Calculated properties

When Al4NP3 in R3m is calculated with PET-OMAD-S (machine-learned potential), the unit cell volume (hexagonal axes, 24 atoms) is 426.3 Å³.